r²SCAN predicts that GdIn₃O₆ in P2₁2₁2₁ (remark: the magnetic order is undecided) has a magnetic moment per atom of 0.00 μ_B/atom. r²SCAN predicts that SrMg9Al3 in C2/m has a magnetic moment per atom of 0.00 μ_B/atom. GGA-PBEsol predicts that a (112̄0)-oriented surface of Co₃PtCu₃ in R3m (3.8 Å film) has a magnetic moment per atom of 0.83 μ_B/atom. r2SCAN+rVV10 gives LaBiO₃ in R3c a magnetic moment per atom of 0.00 μ_B/atom. GGA-PBEsol predicts that C54 TiSi₂ in Fddd has a magnetic moment per atom of 0.00 μ_B/atom. DFT-LDA gives CoNiAl in I4mm a magnetic moment per atom of 0.21 μ_B/atom. r2SCAN+U predicts that RbK₂CeCl₆ in P2₁/c has a magnetic moment per atom of 0.10 μ_B/atom. r²SCAN predicts that Heusler Co2NbAl in Fm-3m has a magnetic moment per atom of 0.50 μ_B/atom. As measured, it has a saturation moment per atom of 0.338 μB (L2_1).